Simulation summary

MACE-MPA-0 (machine-learned potential) run on Al3 Ga1 N4 [C2/m] finished: unit-cell volume = 329.0 Å³, number of formula units Z = 4, volume per atom = 10.28 Å³
DFT (r2SCAN) run on In1 O1 Sc2 [Cmcm] finished: volume of the unit cell = 279.8 Å³, number of formula units Z = 4